Compound  Space group  System  Functional  Remark  Result
MgCoMnAlO6  #148  -  r2SCAN meta-GGA  -  formation energy -2.3 eV per atom
In2GeTe  I-42d  -  r²SCAN+rVV10  -  volume 32 Å³ per atom
hafnium monosilicide contact on silicon(001), with segregated Y  -  -  r2SCAN meta-GGA  -  interface energy 1.27 J/m²
ordered Rb0.5K0.5O3  #12  -  MACE-MPA-0 (machine-learned potential)  doubtful: it relaxed to a cell whose proportions differ from the given one's by over 8%; without LO-TO splitting  highest zone-center phonon frequency 1259 cm⁻¹
Zn2GaAsO6  C2/c  -  HSE06 hybrid DFT  -  electronic permittivity 3.69; refractive index 1.92; birefringence 0.071; reflectance below the gap 0.099; electronic polarisability 11.8 Å³ per formula unit
Ir2TiSn  #139  -  r2SCAN meta-GGA  -  colour CIELAB (L*) 77; colour CIELAB (a*) 1; colour CIELAB (b*) -3; colour CIELAB (C*) 3
YBi3  Pmm2  -  r²SCAN+rVV10  -  colour CIELAB (L*) 81; colour CIELAB (a*) 0.00; colour CIELAB (b*) -1; colour CIELAB (C*) 1
HfRhPt  Imm2  on the lattice of TaRhPt  r²SCAN+SOC  -  density of states within about 0.2 eV of the Fermi level 0.753 states/eV per atom; mean Fermi velocity 3.479 10⁵ m/s
IrPdCuAl  #216  ε_[110] = -0.5%, uniaxial  r2SCAN meta-GGA  -  lowest optical phonon at the zone centre (negative if imaginary) 156.1 cm⁻¹
Rb4Pu3HfSe8  #166  -  r²SCAN+rVV10  -  resistivity times mean free path along worst axis 561 ×10⁻¹⁶ Ω m²; spin polarisation of current 100 %
beta-TaON  -  -  r2SCAN meta-GGA  -  specific heat at 300 K 0.253 J/(g K)
Cr2ZrS4  C2/m  at 600 K  r2SCAN meta-GGA  -  cubic forces at classical thermal displacements percent of harmonic 28; four phonon percent of heat carrying phonons scattering 6; tunnelling percent of conductivity 10